CoNbTe2 (space group Cmce), element: Nb
functional: PBE
main component V_zz of the niobium EFG tensor: 9.55 10²¹ V/m²
asymmetry parameter of the electric field gradient at the niobium site: 0.11
quadrupole coupling of ⁹³Nb: 73.86 MHz
highest ⁹³Nb NQR frequency: 12.30 MHz